Calculated properties

Compound  Symmetry  Functional  Vibrational Helmholtz free energy at 50 K [meV atom⁻¹]  Vibrational Helmholtz free energy at 100 K [meV atom⁻¹]  Vibrational Helmholtz free energy at 200 K [meV atom⁻¹]  Vibrational Helmholtz free energy at 298 K [meV atom⁻¹]  Vibrational Helmholtz free energy at 600 K [meV atom⁻¹]  Vibrational Helmholtz free energy at 1000 K [meV atom⁻¹]
AgSc(SeO4)2  C2/m  DFT (r2SCAN)  69  66  53  33  -65  -249
PrBr3  P63/m  r²SCAN+rVV10  20  14  -13  -51  -213  -487
Zn4TeSe3  R3m  r²SCAN+rVV10  27  22  -1  -34  -180  -433
NiS6F2  C2/m  r²SCAN+rVV10  48  45  30  6  -107  -313
GaRuO4  P21/c  DFT (r2SCAN)  73  72  65  52  -24  -179
LaOS  Cmce  DFT (r2SCAN)  44  41  27  3  -110  -318
NiAsSe  P213  DFT (r2SCAN)  33  30  14  -13  -138  -364
TbMoB4  Pbam  DFT (r2SCAN)  87  86  81  69  2  -139